Calculations on orthorhombic lithium aluminum bromide (LiAlBr4) (Cmcm) with r2SCAN, harmonic yield a ratio of upper to lower edge energy of the lowest-energy phonon gap with the r2SCAN meta-GGA (taken as 1 if gapless) of 1.21, an E_ZPE (r2SCAN) of 28.0 meV atom⁻¹, a lattice vibrational entropy (r2SCAN, T = 298 K) of 249.0 J/(mol K) and a harmonic phonon specific heat Cph at 298 K using the r2SCAN functional of 139.8 J/(mol K).
With r2SCAN, harmonic, we obtain for tetragonal strontium metatantalate (SrTa2O6) (P4/mmm) a ratio of upper to lower edge energy of the lowest-energy phonon gap with the r2SCAN meta-GGA (taken as 1 if gapless) of 1, an E_ZPE (r2SCAN) of 62.2 meV atom⁻¹, a lattice vibrational entropy (r2SCAN, T = 298 K) of 198.0 J/(mol K) and a harmonic phonon specific heat Cph at 298 K using the r2SCAN functional of 176.4 J/(mol K).
With r2SCAN, harmonic, we obtain for tetragonal Ag₁₅PdH₂ (I4/mmm) (element: H) a ratio of upper to lower edge energy of the lowest-energy phonon gap with the r2SCAN meta-GGA (taken as 1 if gapless) of 1.9, an E_ZPE (r2SCAN) of 31.8 meV atom⁻¹, a lattice vibrational entropy (r2SCAN, T = 298 K) of 718 J/(mol K), a hydrogen phonon band centre ωav (r2SCAN) of 702 cm⁻¹, a ⟨F⟩_H (r²SCAN) of 40 N/m and an RMS displacement of H along one axis at 0 K (r2SCAN) of 0.1824 Å.
With r2SCAN, harmonic, we obtain for trigonal Cu₃KS₂ (P3̄m1) (element: K) a ratio of upper to lower edge energy of the lowest-energy phonon gap with the r2SCAN meta-GGA (taken as 1 if gapless) of 1.38, an E_ZPE (r2SCAN) of 32.1 meV atom⁻¹, a lattice vibrational entropy (r2SCAN, T = 298 K) of 220.8 J/(mol K), a potassium phonon band centre ωav (r2SCAN) of 92 cm⁻¹, a ⟨F⟩_K (r²SCAN) of 21 N/m and an RMS displacement of K along one axis at 0 K (r2SCAN) of 0.0712 Å.
Calculations on BaPd2Si (Pmmn) with r2SCAN, harmonic yield a ratio of upper to lower edge energy of the lowest-energy phonon gap with the r2SCAN meta-GGA (taken as 1 if gapless) of 1.23, an E_ZPE (r2SCAN) of 26.9 meV atom⁻¹ and a lattice vibrational entropy (r2SCAN, T = 298 K) of 155.6 J/(mol K).
With r2SCAN, harmonic, we obtain for hexagonal titanium diboride (TiB2) a ratio of upper to lower edge energy of the lowest-energy phonon gap with the r2SCAN meta-GGA (taken as 1 if gapless) of 1.17, an E_ZPE (r2SCAN) of 103.4 meV atom⁻¹ and a lattice vibrational entropy (r2SCAN, T = 298 K) of 27.6 J/(mol K). As measured, it has a standard entropy of 28.49 J/(mol K) (AlB2 type, 298 K).
Calculations on orthorhombic AuNaTe (Pnma) (element: Na) with r2SCAN+rVV10, harmonic yield a ratio of upper to lower edge energy of the lowest-energy phonon gap with the r2SCAN meta-GGA (taken as 1 if gapless) of 1.08, an E_ZPE (r2SCAN) of 17.7 meV atom⁻¹, a lattice vibrational entropy (r2SCAN, T = 298 K) of 150.9 J/(mol K), a sodium phonon band centre ωav (r2SCAN) of 119 cm⁻¹, a ⟨F⟩_Na (r²SCAN) of 21 N/m and an RMS displacement of Na along one axis at 0 K (r2SCAN) of 0.0841 Å.
Calculations on rhombohedral Ag₃Rb₂CsSb₂ (R3m) (element: Rb) with r2SCAN, harmonic yield a ratio of upper to lower edge energy of the lowest-energy phonon gap with the r2SCAN meta-GGA (taken as 1 if gapless) of 1.31, an E_ZPE (r2SCAN) of 14.0 meV atom⁻¹, a lattice vibrational entropy (r2SCAN, T = 298 K) of 441.6 J/(mol K), a rubidium phonon band centre ωav (r2SCAN) of 54 cm⁻¹, a ⟨F⟩_Rb (r²SCAN) of 17 N/m and an RMS displacement of Rb along one axis at 0 K (r2SCAN) of 0.0663 Å.
Calculations on orthorhombic Ba₂B₆O₁₁ (Fdd2) with r2SCAN, harmonic yield a ratio of upper to lower edge energy of the lowest-energy phonon gap with the r2SCAN meta-GGA (taken as 1 if gapless) of 1.03, an E_ZPE (r2SCAN) of 112.9 meV atom⁻¹ and a lattice vibrational entropy (r2SCAN, T = 298 K) of 258 J/(mol K).
Calculations on tetragonal InBaLiSb₂ (I4̄m2) (element: Ba) with r2SCAN+rVV10, harmonic yield a ratio of upper to lower edge energy of the lowest-energy phonon gap with the r2SCAN meta-GGA (taken as 1 if gapless) of 1.59, an E_ZPE (r2SCAN) of 24.0 meV atom⁻¹, a lattice vibrational entropy (r2SCAN, T = 298 K) of 214.5 J/(mol K), a barium phonon band centre ωav (r2SCAN) of 62 cm⁻¹, a ⟨F⟩_Ba (r²SCAN) of 35 N/m and an RMS displacement of Ba along one axis at 0 K (r2SCAN) of 0.047 Å.
With r2SCAN, harmonic, we obtain for tetragonal InSc₂H₂ (I4/mmm) (element: In) a ratio of upper to lower edge energy of the lowest-energy phonon gap with the r2SCAN meta-GGA (taken as 1 if gapless) of 1.11, an E_ZPE (r2SCAN) of 100.6 meV atom⁻¹, a lattice vibrational entropy (r2SCAN, T = 298 K) of 102.0 J/(mol K), an indium phonon band centre ωav (r2SCAN) of 107 cm⁻¹, a ⟨F⟩_In (r²SCAN) of 91 N/m and an RMS displacement of In along one axis at 0 K (r2SCAN) of 0.04 Å.
With harmonic phonons (r2SCAN, with PBE+U's Born charges), we obtain for orthorhombic PuMgO₄ (Cmmm) a ratio of upper to lower edge energy of the lowest-energy phonon gap with the r2SCAN meta-GGA (taken as 1 if gapless) of 1, a highest lattice vibrational frequency from the r2SCAN meta-GGA of 771 cm⁻¹, a min. optical phonon freq. at Γ (DFT-r2SCAN, neg. if imag.) of 119 cm⁻¹ and a harmonic phonon specific heat Cph at 298 K using the r2SCAN functional of 117.6 J/(mol K).
Calculations on hexagonal Rh₆LaSi₄ (P6̄m2) with r2SCAN, harmonic yield a ratio of upper to lower edge energy of the lowest-energy phonon gap with the r2SCAN meta-GGA (taken as 1 if gapless) of 1.08, an E_ZPE (r2SCAN) of 40.7 meV atom⁻¹ and a lattice vibrational entropy (r2SCAN, T = 298 K) of 300 J/(mol K).
With r2SCAN+rVV10, harmonic, we obtain for CsCuWSe4 (I-4) (element: Cs) a ratio of upper to lower edge energy of the lowest-energy phonon gap with the r2SCAN meta-GGA (taken as 1 if gapless) of 1.11, an E_ZPE (r2SCAN) of 25.7 meV atom⁻¹, a lattice vibrational entropy (r2SCAN, T = 298 K) of 293.3 J/(mol K), a cesium phonon band centre ωav (r2SCAN) of 53 cm⁻¹, a ⟨F⟩_Cs (r²SCAN) of 23 N/m and an RMS displacement of Cs along one axis at 0 K (r2SCAN) of 0.0511 Å.
With r2SCAN, harmonic, we obtain for L21 InCu₂La (element: Cu) a ratio of upper to lower edge energy of the lowest-energy phonon gap with the r2SCAN meta-GGA (taken as 1 if gapless) of 1.24, an E_ZPE (r2SCAN) of 17.9 meV atom⁻¹, a lattice vibrational entropy (r2SCAN, T = 298 K) of 186.8 J/(mol K), a harmonic phonon specific heat Cph at 298 K using the r2SCAN functional of 97.6 J/(mol K), a copper phonon band centre ωav (r2SCAN) of 85 cm⁻¹ and an RMS displacement of Cu along one axis at 298 K (r2SCAN) of 0.183 Å.
Calculations on tetragonal PdLiH (P4/mmm) (element: H) with r2SCAN, harmonic yield a ratio of upper to lower edge energy of the lowest-energy phonon gap with the r2SCAN meta-GGA (taken as 1 if gapless) of 1.08, an E_ZPE (r2SCAN) of 70.6 meV atom⁻¹, a lattice vibrational entropy (r2SCAN, T = 298 K) of 63.3 J/(mol K), a hydrogen phonon band centre ωav (r2SCAN) of 691 cm⁻¹, a ⟨F⟩_H (r²SCAN) of 31 N/m and an RMS displacement of H along one axis at 0 K (r2SCAN) of 0.1647 Å.